BiGa2IrO8 [Cmmm] by r2SCAN => hole mass along the a-axis 2.2 m₀, hole effective mass along the b axis 10 m₀
BaAuAl2 [R3m] by r2SCAN => spectral width of the hyperbolic regime 0.00 eV, avg. Im ε_inter for λ from 800 to 2500 nm 27
Sr2NbWO5N [Pmmm] by rev-vdW-DF2 => V/N 13 Å3/atom
(101) Sn3Ti2 surface [Cmce], 2 Sn termination above Ti by r2SCAN => E_surf 1.1 J/m2